Calculated properties

WC run on monoclinic BiSbSe3 [C2] finished: unit cell volume = 534.5 Å³, number of atoms in the cell = 20, volume per atom = 26.73 Å³